First-principles data

r²SCAN predicts that tetragonal VGa3 (I4/mmm) has a density of 7.51 g/cm^3, a formation energy ΔEcp relative to the most competing phases of 43 meV/atom, a cohesive energy (E_coh) of 3.49 eV per atom and a Fermi-level density of states of 0.19 per eV per atom.
r²SCAN predicts that cubic Sc2IrCd (Fm-3m) has a density of 8.76 g/cm^3, a cohesive energy (E_coh) of 4.73 eV per atom and a Fermi-level density of states of 0.54 per eV per atom.
PBE predicts that hexagonal Sc3Zr3CuPb2 (P-62m) has a density of 7.26 g/cm^3, a formation energy ΔEcp relative to the most competing phases of 106 meV/atom, a cohesive energy (E_coh) of 4.70 eV per atom and a Fermi-level density of states of 1.67 per eV per atom.
PBE predicts that orthorhombic BaTe2O6 (Cmcm) has a density of 5.86 g/cm^3 and a cohesive energy (E_coh) of 4.33 eV per atom.
r²SCAN gives monoclinic Rb2Ta4O11 (C2/m) a density of 6.47 g/cm^3 and a cohesive energy (E_coh) of 6.67 eV per atom.
r²SCAN+rVV10 gives Cs4I3Cl (P4/mmm) a density of 4.53 g/cm^3, a formation energy ΔEcp relative to the most competing phases of 18 meV/atom and a cohesive energy (E_coh) of 3.02 eV per atom.
r²SCAN predicts that monoclinic Na2ZnO2 (P21/c) has a density of 3.78 g/cm^3, a formation energy ΔEcp relative to the most competing phases of 9 meV/atom and a cohesive energy (E_coh) of 3.39 eV per atom.
r²SCAN gives rhombohedral Sc2Tc3Ru (R-3m) a density of 8.06 g/cm^3, a formation energy ΔEcp relative to the most competing phases of 34 meV/atom and a Fermi-level density of states of 0.85 per eV per atom.
r²SCAN gives orthorhombic ZnPt(CN)4 (zinc tetracyanoplatinate) (Immm) (without spin polarization) a density of 3.79 g/cm^3 and a cohesive energy (E_coh) of 5.54 eV per atom.
r²SCAN gives cubic La3YO4F4 (P-43m) a density of 5.92 g/cm^3, a formation energy ΔEcp relative to the most competing phases of 70 meV/atom and a cohesive energy (E_coh) of 6.67 eV per atom.
When CoCl2 (R-3m) is measured, the density is 3.356 g/cm³ (given as specific gravity) and the cohesive energy is 3.47 eV per atom. r²SCAN+rVV10 gives CdCl2-type cobalt dichloride (R-3m) a density of 3.22 g/cm^3, a formation energy ΔEcp relative to the most competing phases of 17 meV/atom and a cohesive energy (E_coh) of 3.59 eV per atom.
r²SCAN gives orthorhombic NaAgSe (Pca21) a density of 4.81 g/cm^3, a formation energy ΔEcp relative to the most competing phases of 79 meV/atom and a cohesive energy (E_coh) of 2.83 eV per atom.
r²SCAN predicts that tetragonal RbRhHg4 (P4/mmm) has a density of 9.16 g/cm^3, a formation energy ΔEcp relative to the most competing phases of 213 meV/atom, a cohesive energy (E_coh) of 1.32 eV per atom and a Fermi-level density of states of 0.46 per eV per atom.
PBE gives PrRe2Si2 (Imma) a density of 10.31 g/cm^3, a formation energy ΔEcp relative to the most competing phases of -22 meV/atom and a Fermi-level density of states of 0.39 per eV per atom.
PBEsol predicts that tetragonal MoCu (P4/mmm) has a density of 9.927 g/cm^3, an average nearest-neighbor distance of 2.563 Å, an a of 2.563 Å, a lattice parameter c of 4.062 Å and a mean Mo-site bond distance (CN = 12) of 2.669 Å.
r²SCAN gives orthorhombic Y3NiSi3 (Imm2) a density of 4.77 g/cm^3, a cohesive energy (E_coh) of 5.28 eV per atom and a Fermi-level density of states of 0.63 per eV per atom.
r²SCAN gives Lu10MgMn12C18 (I-43m) a density of 8.81 g/cm^3, a formation energy ΔEcp relative to the most competing phases of -10 meV/atom, a cohesive energy (E_coh) of 5.75 eV per atom and a Fermi-level density of states of 0.10 per eV per atom.
r²SCAN+U+rVV10 gives orthorhombic Na5CrCl8 (Cmmm) a density of 2.26 g/cm^3 and a formation energy ΔEcp relative to the most competing phases of 12 meV/atom.
r²SCAN+rVV10 predicts that NaBa2NH2 (R-3m) has a density of 4.28 g/cm^3, a formation energy ΔEcp relative to the most competing phases of 52 meV/atom and a cohesive energy (E_coh) of 3.06 eV per atom.
r²SCAN+rVV10 predicts that orthorhombic ZrGeTe4 (Cmc21) has a density of 6.23 g/cm^3, a formation energy ΔEcp relative to the most competing phases of -25 meV/atom and a cohesive energy (E_coh) of 3.94 eV per atom.
PBE gives MnCuP (Pnma) a density of 6.51 g/cm^3, a formation energy ΔEcp relative to the most competing phases of 202 meV/atom, a cohesive energy (E_coh) of 3.85 eV per atom and a Fermi-level density of states of 0.11 per eV per atom.
r²SCAN predicts that trigonal MnNiSb2 (P-3m1) has a density of 7.69 g/cm^3, a cohesive energy (E_coh) of 3.45 eV per atom and a Fermi-level density of states of 0.57 per eV per atom.
r²SCAN+U gives KMnPdF5 (Amm2) a density of 4.21 g/cm^3.
rev-vdW-DF2 gives trigonal Sr2TeI2 (P-3m1) a density of 4.43 g/cm^3.